{"compound": "sodium antimonide (NaSb)", "space_group": "P2_1/c", "system": "mobile holes (h⁺)", "method": "HSE06 + spin-orbit coupling", "(S²σ/τ)_max at room temperature subject to abs(S) ≥ 100 μV/K [×10¹⁰ W/(m K² s)]": 11}
{"compound": "silver zinc aluminum fluoride (Ag2ZnAlF7)", "space_group": "Imma", "system": "n-type conduction", "method": "r²SCAN + spin-orbit coupling", "maximum PF/τ at room temperature [×10¹⁰ W/(m K² s)]": 3.1, "maximum PF/τ at 600 K [×10¹⁰ W/(m K² s)]": 8.5, "maximum PF/τ at 900 K [×10¹⁰ W/(m K² s)]": 15}
{"compound": "Bi2O2S", "space_group": "P-3m1", "system": "n-type conduction", "method": "HSE06 + spin-orbit coupling", "(S²σ/τ)_max at room temperature subject to abs(S) ≥ 100 μV/K [×10¹⁰ W/(m K² s)]": 27}
{"compound": "molybdenum oxide (MoO3)", "space_group": "R3c", "system": "n-type conduction", "method": "HSE06 + spin-orbit coupling", "maximum PF/τ at room temperature [×10¹⁰ W/(m K² s)]": 19, "maximum PF/τ at 600 K [×10¹⁰ W/(m K² s)]": 53, "maximum PF/τ at 900 K [×10¹⁰ W/(m K² s)]": 74}
{"compound": "Ag3TaSe2S2", "space_group": "Cmm2", "system": "n-type conduction", "method": "HSE06 + spin-orbit coupling", "maximum PF/τ at room temperature [×10¹⁰ W/(m K² s)]": 15, "maximum PF/τ at 600 K [×10¹⁰ W/(m K² s)]": 25, "maximum PF/τ at 900 K [×10¹⁰ W/(m K² s)]": 26}
{"compound": "niobium rhodium germanide (NbRhGe)", "space_group": "F-43m", "system": "mobile holes (h⁺)", "method": "r²SCAN + spin-orbit coupling", "remark": "The undoped crystal's own electrons and holes change the coefficient by 10 μV/K or more up to 10¹⁹ per cm³ at 900 K, and the second set's often at heavier doping and lower temperature too. Those values hang on the gap, and on giving electrons and holes the same relaxation time. HSE06 gives these bands a gap of 1.33 eV", "(S²σ/τ)_max at room temperature subject to abs(S) ≥ 100 μV/K [×10¹⁰ W/(m K² s)]": 42}
{"compound": "SrGe6N8", "space_group": "Imm2", "system": "electrons", "method": "r²SCAN + spin-orbit coupling", "maximum PF/τ at room temperature [×10¹⁰ W/(m K² s)]": 12, "maximum PF/τ at 600 K [×10¹⁰ W/(m K² s)]": 27, "maximum PF/τ at 900 K [×10¹⁰ W/(m K² s)]": 38}
{"compound": "BaCuScTeSe2", "space_group": "Cmcm", "system": "mobile holes (h⁺)", "method": "r²SCAN + spin-orbit coupling", "remark": "The undoped crystal's own electrons and holes change the coefficient by 10 μV/K or more up to 10¹⁸ per cm³ at 600 K and up to 10¹⁹ at 900 K, and the second set's often at heavier doping and lower temperature too. Those values hang on the gap, and on giving electrons and holes the same relaxation time. r2SCAN usually makes a gap too narrow. HSE06 gives these bands a gap of 0.93 eV", "maximum PF/τ at room temperature [×10¹⁰ W/(m K² s)]": 4.3, "maximum PF/τ at 600 K [×10¹⁰ W/(m K² s)]": 11, "maximum PF/τ at 900 K [×10¹⁰ W/(m K² s)]": 20}
{"compound": "ordered GeTe0.8S0.2", "space_group": "Imm2", "system": "mobile holes (h⁺)", "method": "HSE06 + spin-orbit coupling", "maximum PF/τ at room temperature [×10¹⁰ W/(m K² s)]": 15, "maximum PF/τ at 600 K [×10¹⁰ W/(m K² s)]": 45, "maximum PF/τ at 900 K [×10¹⁰ W/(m K² s)]": 82}
{"compound": "zinc beryllium telluride (ZnBe3Te4)", "space_group": "P-43m", "system": "mobile holes (h⁺)", "method": "HSE06 + spin-orbit coupling", "maximum PF/τ at room temperature [×10¹⁰ W/(m K² s)]": 5.7, "maximum PF/τ at 600 K [×10¹⁰ W/(m K² s)]": 16, "maximum PF/τ at 900 K [×10¹⁰ W/(m K² s)]": 31}
{"compound": "Ba3Si6O12N2", "space_group": "P-3", "system": "mobile holes (h⁺)", "method": "HSE06 + spin-orbit coupling", "maximum PF/τ at room temperature [×10¹⁰ W/(m K² s)]": 11, "maximum PF/τ at 600 K [×10¹⁰ W/(m K² s)]": 15, "maximum PF/τ at 900 K [×10¹⁰ W/(m K² s)]": 14}
{"compound": "Dion–Jacobson layered perovskite RbCa2Nb3O10", "system": "mobile holes (h⁺)", "method": "HSE06 + spin-orbit coupling", "maximum PF/τ at room temperature [×10¹⁰ W/(m K² s)]": 19, "maximum PF/τ at 600 K [×10¹⁰ W/(m K² s)]": 31, "maximum PF/τ at 900 K [×10¹⁰ W/(m K² s)]": 37}